Simulation summary

Q: What does r2SCAN give for TaV2N in C2/m?
A: The C11 is 427 GPa, the C12 is 167 GPa, the C13 is 163 GPa, the C22 is 475 GPa, the C23 is 122 GPa and the C33 is 456 GPa.

Task: estimate the r2SCAN result for SrPd2Al3 in Cmcm.
Answer: C11 106 GPa, C12 76.2 GPa, C13 43.9 GPa, C22 153 GPa, C23 63.5 GPa and C33 195 GPa

Q: What does r2SCAN give for La4As2O4S5 in P1?
A: The C11 is 110 GPa, the C12 is 45.5 GPa, the C13 is 40.6 GPa, the C22 is 113 GPa, the C23 is 39.3 GPa and the C33 is 82.4 GPa.

Task: estimate the r2SCAN+rVV10 result for Zr2TiTe4 in C2/m.
Answer: C44 48.5 GPa, C55 36.1 GPa, C66 43.3 GPa, C15 -21.0 GPa, C25 13.3 GPa and C35 16.4 GPa

Task: estimate the r2SCAN result for SrMg5Ag2 in Immm.
Answer: C44 13.0 GPa, C55 27.6 GPa and C66 29.1 GPa

Task: estimate the r2SCAN result for Hf3GaN in Cmcm.
Answer: C44 96.6 GPa, C55 130 GPa and C66 149 GPa

Task: estimate the r2SCAN result for Ca2BiIrO6 in P2_1/c.
Answer: C11 189 GPa, C12 129 GPa, C13 83.4 GPa, C22 238 GPa, C23 84.1 GPa and C33 208 GPa

Q: What does r2SCAN+U give for K2CeMnO4 in P2/m?
A: The C44 is 34.7 GPa, the C55 is 34.4 GPa, the C66 is 35.1 GPa, the C15 is -7.1 GPa, the C25 is -4.1 GPa and the C35 is -3.7 GPa.

Q: What does r2SCAN give for Mg3Au5 in Cmmm?
A: The C11 is 128 GPa, the C12 is 111 GPa, the C13 is 87.4 GPa, the C22 is 139 GPa, the C23 is 82.3 GPa and the C33 is 133 GPa.

Task: estimate the r2SCAN+rVV10 result for CsPaH2Cl8 in P-1.
Answer: C45 1.7 GPa, C46 -2.0 GPa and C56 -0.7 GPa

Q: What does r2SCAN+rVV10 give for ordered Hf0.75Ti0.25Te2 in R-3m?
A: The C11 is 75.8 GPa, the C12 is 16.0 GPa, the C13 is 9.6 GPa, the C33 is 35.4 GPa, the C44 is 6.2 GPa and the C14 is 0.7 GPa.

Q: What does r2SCAN give for Pd4Ge in P-1?
A: The C45 is -1.3 GPa, the C46 is 10.8 GPa and the C56 is -2.4 GPa.

Q: What does r2SCAN give for Sc5Ru4Ir in P4/mmm?
A: The C11 is 275 GPa, the C12 is 97.3 GPa, the C13 is 99.1 GPa, the C33 is 276 GPa, the C44 is 51.2 GPa and the C66 is 55.3 GPa.

Task: estimate the r2SCAN result for Sc6Se5S in C2/m.
Answer: C46 14.6 GPa

Task: estimate the r2SCAN result for LiTaO3 in P-1.
Answer: C11 212 GPa, C12 5.5 GPa, C13 89.3 GPa, C22 122 GPa, C23 28.3 GPa and C33 225 GPa

Task: estimate the r2SCAN+rVV10 result for C8H11NO3S2 in P-1.
Answer: C45 0.4 GPa, C46 0.5 GPa and C56 1.0 GPa